Crystal; Space group; Theory; Absorption of a small sphere in water (400 to 700 nm) [μm²/μm³]; Absorption of a small sphere in water (700 to 1350 nm) [μm²/μm³]
orthorhombic CaLaPdSi3; Fmmm; r²SCAN; 13; 5.6
tetragonal Ti5NiIr4; P4/mmm; r²SCAN; 8.6; 5.7
monoclinic Mg3Cu4Al2; C2/m; r²SCAN; 13; 3.3
orthorhombic Zr2RuPt5; Pbam; r²SCAN; 7.1; 4.0